At the r2SCAN+rVV10 level, CsLiPuBr6 (space group No. 163) shows an electron effective mass m* of 24.00 m_0.
According to BEEF-vdW, Sn3Pb3Se2Te4 (space group No. 6) has an electron effective mass m* of 0.18 m_0.